PtRhTe2 in R3m, No. 160
functional: r²SCAN+rVV10
ωp: 5.98 eV
rms electron group velocity at EF: 7.59 ×10⁵ m/s
ρ·λ: 10.8 ×10⁻¹⁶ Ω m²
minimum unscreened plasma frequency: 4.32 eV
maximum plasma energy ħω_p: 6.65 eV
figure of merit ρλ along the optimal transport axis: 8.90 ×10⁻¹⁶ Ω m²

RbNaAl2Br8 in R-3, No. 148
functional: r²SCAN+rVV10
m*_DOS (electrons): 0.36 m₀
NC (300 K): 5.4e+18 per cm³
energy of the next conduction band above the lowest one: 1.08 eV
effective mass of a hole (m*h): 8.7 m₀
hole DOS mass mdh: 17 m₀
effective DOS Nv (T = 300 K): 1.7e+21 per cm³

KAgIBr6 in P1, No. 1
functional: HSE
largest magnitude of the magnetisation integrated over one Ag-centred atomic sphere: 0.25 μ_B
largest magnitude of the magnetisation integrated over one Br-centred atomic sphere: 0.15 μ_B

CsRbCd2P2 in P4mm, No. 99, +1.6% equibiaxial strain in (001)
functional: GGA-PBEsol
remark: without LO-TO splitting
highest phonon wavenumber at q = 0 (without LO–TO splitting): 238 cm^-1

a-O60Sc40, Ge_Sc center, site-averaged
functional: HSE
remark: this method missed its lab check; a learned potential made the glass
vertical transition level (0 → +1) relative to the valence band maximum: 2.04 eV
Ec − E_vert(0→+1): 3.45 eV
vertical transition level (0 → -1) relative to the valence band maximum: 4.70 eV
Ec − E_vert(0→-1): 0.79 eV
vertical transition level (-1 → 0) relative to the valence band maximum: 1.38 eV
Ec − E_vert(-1→0): 4.10 eV

Zr2N2S in P63/mmc, No. 194
functional: r²SCAN
shear modulus μ: 77.4 GPa
Young's modulus E: 202 GPa
Poisson's ratio (μ): 0.30
density: 5.52 g/cm^3
bulk modulus B: 170 GPa
universal elastic anisotropy index: 0.12

Ba3ZnTaNbO9 in P3m1, No. 156
functional: evGW0@r²SCAN
calculated energy band gap: 5.06 eV

POCl3 in Pmn21, No. 31, at 3 gigapascals
functional: rev-vdW-DF2
photon energy at which the absorption coefficient reaches 10 μm⁻¹: 4.993 eV
reflectance (589 nm): 9.753 %
refractive index n (λ = 589 nm): 1.908
optical constant k at λ = 589 nm: 0.000
refractive index n (λ = 193 nm): 2.318
optical constant k at λ = 193 nm: 0.538

Sc27GeN24 in P3m1, No. 156, face: (1 0 15)
functional: r²SCAN, with faces that a learned potential relaxed and DFT didn't
E_f (5 nm NP, from slabs relaxed by MLIP, not DFT): -1.817 eV/atom

CaAg2ZnF8 in P-1, No. 2
functional: r²SCAN
RMS atomic displacement (Zn, a axis, 298 K): 0.109 Å
rms displacement of Zn along the b axis at 298 K: 0.109 Å
rms displacement of Zn along c at 298 K: 0.094 Å
RMS atomic displacement (F, a axis, 298 K): 0.163 Å
rms displacement of F along the b axis at 298 K: 0.162 Å
rms displacement of F along c at 298 K: 0.121 Å

Ni2WO5 in P4mm
functional: r²SCAN+U
density: 6.29 g/cm^3
signed distance to the hull of all other phases (positive above): 254 meV/atom
total density of states (TDOS) at EF: 0.15 per eV per atom

amorphous Ga0.6Mg0.4O1.11N0.12 on GaN
functional: r²SCAN with hybrid band edges
remark: a learned potential made the glass
valence-edge offset (barrier for holes): 0.775 eV

HfSSe/WSe2 bilayer
functional: r²SCAN+rVV10
interlayer binding energy per unit area: 15.65 meV/Å^2
separation between the two sheets: 3.499 Å
interface dipole (ID): 0.069 eV

monoclinic CuF2
functional: MS2
formation enthalpy: -1.59 eV/atom
observed: formation enthalpy = -126.9 kcal/mol (298 K)

Ag3TcBr2F6 in C2/m, No. 12
functional: r²SCAN
mean Tc spin magnetic moment including the spin polarization it induces: 2 μ_B

Sr2Au3Al4Ge in P-4m2, No. 115
functional: r²SCAN
bulk resistivity times mean free path along the axis where the product is largest: 36.5 ×10⁻¹⁶ Ω m²

Pd2Au2In in C2/m, No. 12
functional: r²SCAN
indium 5p occupation number per atom: 2.2
band center ε_5p − EF of occupied In states: -4.02 eV

Y2Cu2Sb in P4/mbm, No. 127
functional: r²SCAN
principal EFG component Vzz at the Y site: -8.78 ×10²¹ V/m²
asymmetry parameter η of the Y EFG tensor: 0.20
principal EFG component Vzz at the Cu site: 2.38 ×10²¹ V/m²
asymmetry parameter η of the Cu EFG tensor: 0.63
unsigned quadrupole coupling constant (QCC) of Cu: 12.6 MHz
max. NQR freq. (Cu): 6.73 MHz

a-In2O3–SnO2–SiO2 (48.1 mol% In2O3, 37 mol% SnO2, 14.8 mol% SiO2)
functional: r²SCAN+rVV10
remark: a learned potential made the glass
density: 6.366 g/cm^3
elastic modulus: 108.213 GPa
average number of nearest neighbors per cation: 5.550
average bond length d_avg: 2.097 Å
ΔEf: -1.903 eV/atom

Ba5SbP2 in I4/mcm, No. 140
functional: r²SCAN+rVV10
total spin moment M_spin with spin–orbit coupling (SOC): 0.97 μB per formula unit

LaYTe3 in Cmcm, No. 63, Zr_La center, optimal growth conditions for forming the defect
functional: r²SCAN+rVV10 with HSE06 band edges
defect formation energy at mid-gap: 0.93 eV

V4AuSnC2 in P-6m2, No. 187
functional: r²SCAN
principal EFG component Vzz at the Sn site: -29.6 ×10²¹ V/m²
asymmetry parameter η of the Sn EFG tensor: 0.02

LiMgPdSn in F-43m, No. 216
functional: DFT-LDA
DOS near EF (about ±0.2 eV): 0.261 states/eV per atom
Fermi-surface average of vF: 9.907 10⁵ m/s

Ga7BN8 in Cm, No. 8, Pt_Ga center
functional: r²SCAN, against HSE06's band edges
donor ionization energy: 2.22 eV
acceptor level above the VBM: 2.05 eV
deepest defect transition level, from the nearer of the VBM and CBM: 1.35 eV

Ni0.875Mg0.125TiO3 in R-3, No. 148, chemically disordered alloy
functional: r²SCAN+U
avg. NN spacing (Ni–O): 2.08 Å
avg. NN spacing (Mg–O): 2.09 Å

Na5TcO6 in C2/m, No. 12
functional: r²SCAN
VB1–VB2 splitting: 0.00 eV

C19H13BrO in P-1, No. 2
functional: r²SCAN+rVV10 shifted to the HSE06 gap
direct-transition absorption onset at α = 1 × 10⁴ cm⁻¹: 3.04 eV
calculated offset of the absorption onset above the band gap: 0.05 eV
direct-transition absorption onset at α = 10 × 10⁴ cm⁻¹: 3.10 eV
direct contribution to the absorption coefficient at 589 nm: 0.00 per μm
η_max of an ideal 0.5 μm thick solar cell (direct transitions only): 4.1 %

rutile GeO2 in P42/mnm, No. 136, interstitial Ag diffusion, q=+1
functional: HSE
migration energy along [0 0 1]: 0.17 eV

Zn(OH)F in Pnma
functional: r²SCAN
principal EFG component Vzz at the Zn site: -2.46 ×10²¹ V/m²
asymmetry parameter η of the Zn EFG tensor: 0.28
unsigned quadrupole coupling constant (QCC) of Zn: 7.25 MHz
max. NQR freq. (Zn): 2.14 MHz
principal EFG component Vzz at the O site: 10.4 ×10²¹ V/m²
asymmetry parameter η of the O EFG tensor: 0.01

monazite-type CePO4, (0 0 1) surface, O-terminated, with 2 O beneath, from the bulk band edges
functional: HSE
E_vac − E_VBM: 6.74 eV

Li2PuBr6 in P-31c, No. 163
functional: r²SCAN+rVV10
effective mass of conduction electrons within the a–b plane: 18 m₀

C2H6Br3InSe in Pnma, No. 62
functional: r²SCAN+rVV10
selenium 4p occupation number per atom: 3.8
bromine 4p occupation number per atom: 5.4
occupied Br 4p band centre relative to the VBM: -1.05 eV